Q: What does PBEsol give for rhombohedral Sb (R-3m)?
A: The cell volume (hexagonal axes, 6 atoms) is 178.4 Å³.

Task: estimate the r²SCAN result for NaCaTi2W2FeCo3As6 (Pm).
Answer: cell volume V (Z = 1) 275.5 Å³

Q: What does rigid-ion Morse (force field) give for ZrSnO4 (I-4m2) (remark: doubtful: it relaxed to a cell whose proportions differ from the given one's by over 8%)?
A: The volume of the unit cell is 165.3 Å³ and the number of atoms in the cell is 12.

Task: estimate the PBEsol result for PtNi2Al (I-4m2).
Answer: unit-cell volume 98.01 Å³ and number of atoms in the cell 8

Task: estimate the r²SCAN result for Cs2ZrAs2O8 (Pnma).
Answer: unit-cell volume 1112 Å³ and number of formula units Z 4

Task: estimate the r²SCAN result for RuPt2 (P-3m1).
Answer: cell volume (Z = 1) 44.08 Å³ and volume per atom 14.69 Å³

Q: What does PBE give for HgSi2S5 (P-4)?
A: The unit cell volume is 770.1 Å³, the number of formula units Z is 2 and the volume per atom is 48.13 Å³.

Q: What does rev-vdW-DF2 give for AlBP2 (P-62m)?
A: The unit cell volume is 220.1 Å³ and the number of formula units Z is 3.

Task: estimate the PBEsol result for InSbTeO6 (P312).
Answer: unit cell volume 144.0 Å³, number of atoms in the cell 9 and volume per atom 16.00 Å³

Q: What does MACE-MPA-0 (machine-learned potential) give for TaNb2Bi3 (I41md)?
A: The unit cell volume (24 atoms) is 549.5 Å³.

Q: What does r²SCAN give for Th3B2C3 (P2/m)?
A: The cell volume (Z = 1) is 129.5 Å³.

Task: estimate the PBEsol result for Hf2CoCu3Al2 (P3m1).
Answer: conventional cell volume (Z = 1) 116.5 Å³

Task: estimate the r²SCAN+rVV10 result for Re2O4Cl5 (P1).
Answer: unit cell volume (Z = 1) 234.3 Å³

Q: What does r²SCAN+U+rVV10 give for K2CoI4 (P2_1/m)?
A: The unit-cell volume (14 atoms) is 557.3 Å³.

Q: What does PBEsol give for PbMgZr2O6 (R3m)?
A: The conventional cell volume (hexagonal axes) is 431.1 Å³, the number of atoms in the cell is 30 and the volume per atom is 14.37 Å³.

Task: estimate the PET-MAD-S 1.6 (machine-learned potential) result for lonsdaleite-type Sn.
Answer: volume of the conventional unit cell (4 atoms) 142.1 Å³